When rhombohedral Ga2Ru5La2 (space group No. 166) is calculated with r2SCAN meta-GGA (remark: the magnetic order is undecided), the net moment is 0.00 μB/formula unit.
When ThGe2N4 (space group I-4) is calculated with r2SCAN meta-GGA, the net moment is 0.00 μB/formula unit.
We ran revPBE on rhombohedral CrYO3 (space group No. 161) and found that its net moment is 0.00 μB/formula unit.
When triclinic Bi2Ac (space group No. 2) is calculated with r2SCAN+rVV10, the net moment is 0.00 μB/formula unit.
When rhombohedral CrInO3 (space group No. 148) is calculated with r2SCAN+U, the net moment is 3.0 μB/formula unit.
When tetragonal Pt3Co3WTi (space group No. 115) is calculated with r2SCAN meta-GGA (remark: another spin order may be lower), the net moment is 3.85 μB/formula unit.
We ran r2SCAN+rVV10 on trigonal Sn2InRbTe6 (space group No. 162) and found that its net moment is 0.00 μB/formula unit.
We ran r2SCAN+rVV10 on orthorhombic MnYCsS3 (space group No. 63) and found that its net moment is 0.00 μB/formula unit.
When tetragonal ReIr2O6 (space group No. 136) is calculated with DFT (PBEsol) (remark: the magnetic order is undecided), the net moment is 0.59 μB/formula unit.
When monoclinic Co2CaBaO8 (space group No. 5) is calculated with r2SCAN meta-GGA (remark: another spin order may be lower), the net moment is 2.00 μB/formula unit.
We ran PW91 on Ta2TiVO8 (space group Imm2) (remark: another spin order may be lower) and found that its net moment is 3.00 μB/formula unit.
We ran r2SCAN meta-GGA on orthorhombic Co2FeB (space group No. 62) and found that its net moment is 5.6 μB/formula unit.
When tetragonal AgMnHf2 (space group No. 123) is calculated with r2SCAN meta-GGA, the net moment is 0.00 μB/formula unit.
We ran BLYP on rhombohedral NiMnF6 (space group No. 148) and found that its net moment is 5.00 μB/formula unit.
When trigonal KRbBr (space group No. 164) is calculated with r2SCAN+rVV10, the net moment is 0.00 μB/formula unit.
When orthorhombic CdSiN2 (space group No. 26) is calculated with r2SCAN meta-GGA, the net moment is 0.00 μB/formula unit.
When monoclinic Lu2Sr3O6 (space group No. 12) is calculated with r2SCAN meta-GGA, the net moment is 0.00 μB/formula unit.
We ran r2SCAN meta-GGA on YCuGa (space group P63/mmc) and found that its net moment is 0.00 μB/formula unit.
We ran DFT (PBEsol) on monoclinic Cu4V (space group No. 12) (remark: not the ground state) and found that its net moment is 0.00 μB/formula unit.
When rhombohedral Al2SrAs2O7 (space group No. 155) is calculated with r2SCAN meta-GGA, the net moment is 0.00 μB/formula unit.
We ran r2SCAN meta-GGA on tetragonal NiCu2K3F9 (space group No. 123) (remark: another spin order may be lower) and found that its net moment is 2.04 μB/formula unit.
We ran optB86b-vdW on orthorhombic Co2FeSiGe (space group No. 51) (remark: another spin order may be lower) and found that its net moment is 2.21 μB/formula unit.
When Ga2SiTe (space group I-42d) is calculated with HSE06+D3, the net moment is 0.00 μB/formula unit.
When orthorhombic Fe5NaF12 (space group No. 65) is calculated with PBE+U (remark: another spin order may be lower), the net moment is 5.00 μB/formula unit.
We ran r2SCAN meta-GGA on K2Ti5Te8 (space group P2/m) (remark: the magnetic order is undecided) and found that its net moment is 3.32 μB/formula unit.
When Ni2TeS2 (space group P4/mmm) is calculated with r2SCAN+rVV10 (remark: the magnetic order is undecided), the net moment is 0.44 μB/formula unit.
When trigonal Co3MgGe2O8 (space group No. 164) is calculated with PBE+U, the net moment is 0.00 μB/formula unit.
When monoclinic Co2RbCl6 (space group No. 15) is calculated with r2SCAN+U+rVV10, the net moment is 0.00 μB/formula unit.
When Co2BPSe6 (space group P21/m) is calculated with r2SCAN+rVV10, the net moment is 0.00 μB/formula unit.
When triclinic MoMn2MgO6 (space group No. 1) is calculated with r2SCAN+U, the net moment is 0.00 μB/formula unit.
When tetragonal Cu2EuSiS4 (space group No. 121) is calculated with r2SCAN meta-GGA, the net moment is 7.00 μB/formula unit.
When monoclinic CoCu2SrOSe2 (space group No. 5) is calculated with r2SCAN meta-GGA, the net moment is 0.00 μB/formula unit.